Within rMS-RPBEl, TaNb₂Ru (#216) is found to have a density of states within about 0.2 eV of the Fermi level of 0.604 states/eV per atom and a mean Fermi velocity of 5.022 10⁵ m/s.

Electrons in SrLaAgSe2S (Cmcm) was studied in HSE06+SOC, where its highest power factor over relaxation time (300 K) equals 3.9 ×10¹⁰ W/(m K² s), its highest power factor over relaxation time (600 K) equals 12 ×10¹⁰ W/(m K² s) and its highest power factor over relaxation time (900 K) equals 22 ×10¹⁰ W/(m K² s).

Within DFT-r2SCAN, Pd4Cu (I4/m) is found to have a density of 11.34 g/cm³, an energy above competing phases of 8 meV/atom, a cohesive energy of 4.10 eV/atom and a states at Fermi level of 0.97 per eV per atom.

FeNbO₃F (#11) was studied in r2SCAN+U, where its electron density of states mass equals 6.6 m_e, its effective density of conduction states at 300 K equals 4.2e+20 per cm³, its distance to the next conduction band of its spin equals 0.12 eV, its hole mass equals 43 m_e, its hole density of states mass equals 24 m_e and its effective density of valence states at 300 K equals 3e+21 per cm³.

Within r2SCAN+U and HSE06, VO2 (P-1) is found to have a highest polar longitudinal frequency of 967 cm-1.

NaCaAsO₄ (#62) (evaluated at temperature T = 600 K) was studied in DFT-r2SCAN, where its frequency below which heat is carried in 100 nm grains (50%) equals 70 cm-1 and its frequency below which heat is carried in 100 nm grains (90%) equals 162 cm-1.

Within BEEF-vdW, zinc replacing gallium in TiCoPdGa (#119) (1 out of 8) is found to have a density of states within about 0.4 eV of the Fermi level of 0.559 states/eV per atom.

Within DFT-HSE06, an oxygen–silicon divacancy in sinoite (Si₂N₂O) (remark: the host may rearrange around v_O–v_Si(+2); a lower state of v_O–v_Si(+2) may be missing; v_Si can rearrange into a lower defect) is found to have a binding energy (positive if they attract) (v_O(+2) + v_Si(0) → v_O–v_Si(+2)) of 4.36 eV.

Cs₅H₄F (#166) was studied in DFT-PBEsol, where its lowest optical phonon at the zone centre (negative if imaginary) equals 25.75 cm⁻¹, its mean electronic relative permittivity equals 3.091, its long-wavelength refractive index (mean over directions) equals 1.758 and its birefringence (extraordinary less ordinary index) equals -0.004.

RhIrNi2Al4 (Pmm2) was studied in DFT-PBEsol, where its volume equals 12.6 Å³ per atom.

Within DFT-r2SCAN, LaPN₂ (#15) (evaluated at temperature T = 600 K) is found to have a cubic forces at classical thermal displacements percent of harmonic of 25, a four phonon percent of heat carrying phonons scattering of 33 and a tunnelling percent of conductivity of 13.

Electrons in BaLaGaS₄ (#11) was studied in HSE06+SOC, where its Seebeck coefficient at 600 K (doping 1e+18 per cm³) equals -520 μV/K, its Seebeck coefficient at 600 K (doping 1e+19 per cm³) equals -324 μV/K and its Seebeck coefficient at 600 K (doping 1e+20 per cm³) equals -145 μV/K.

CdTe(110) [F4̄3m]/La₃TaO₇(001) [Cmcm] was studied in r2SCAN+rVV10 with HSE06 band edges, where its valence offset (film less substrate) equals 0.960 eV and its conduction offset (film less substrate) equals -2.68 eV.

Co₂NiCu (100) (#119) (7.0 Å thick film) was studied in DFT-HSE06, where its density of states within about 0.2 eV of the Fermi level equals 0.150 states/eV per atom, its spin polarisation near the Fermi level equals 14.13 % and its largest spin moment on one atom equals 2.197 μB.

Within r2SCAN+U, KSrPuBr₆ (#163) is found to have an energy above hull of 20 meV/atom and a density of 3.96 g/cm³.

Ag₄PdCu₃ (#12) was studied in DFT-r2SCAN, where its density equals 10.11 g/cm³, its mean distance to the nearest neighbour equals 2.741 Å, its lattice constant a equals 9.440 Å, its lattice constant b equals 5.577 Å, its lattice constant c equals 5.519 Å and its β of the conventional cell equals 124.5 °.